DFT results

Nb2CN (space group P-6m2, no. 187), As substitutional on N (site 2 of 2), 1/12 substitution by DFT-HSE06 (remark: doubtful: it includes the strain energy of another functional's geometry) → substitutional energy 4.32 eV
SbTeSe (space group C2/m, no. 12), C substitutional on Sb, 1/12 substitution by MACE-MPA-0 (machine-learned potential) → substitutional energy 3.40 eV
Ti5Ge3 (space group P63/mcm, no. 193), vanadium substitutional on Ti (8-fold site), 1/20 substitution by DFT-PBEsol → substitutional energy 0.34 eV
ScZr5N6 (space group C2/m, no. 12), Sn substitutional on Zr (site 3 of 3), 1/15 substitution by DFT-r2SCAN → substitutional energy 6.30 eV
Cr3Si (space group Pm-3n), Ag substituting for Si, 1 in 8 by PET-OMat-S (machine-learned potential) → substitutional energy 4.02 eV
zinc aluminate spinel, P substitutional on O, 1/16 substitution by DFT-PBEsol → substitutional energy 8.27 eV
six-layer hexagonal barium ruthenate, Sr substitutional on Ba (site 1 of 2), 1/6 substitution by DFT-r2SCAN → substitutional energy 0.14 eV
C38-type manganese aluminum germanide, Ga substitutional on Al, 1/8 substitution by rev-vdW-DF2 (remark: doubtful: it includes the strain energy of another functional's geometry) → substitutional energy 0.33 eV
MgNi2SbO6 (space group R3, no. 146), Pd substitutional on Ni (site 2 of 2), 1/8 substitution by DFT-r2SCAN → substitutional energy 1.42 eV
WMoGeSi3 (space group P4/mmm, no. 123), Ta substitutional on W (next to 2 Ge and 8 Si), 1/8 substitution by DFT-PBEsol → substitutional energy -0.38 eV
Zr4RuN2 (space group Cmcm, no. 63), S substitutional on N, 1/8 substitution by DFT-HSE06 → substitutional energy 0.78 eV
In3S4 (space group I41/amd, no. 141), W substitutional on In (6-fold site), 1/12 substitution by N12 (remark: doubtful: it includes the strain energy of another functional's geometry) → substitutional energy 0.33 eV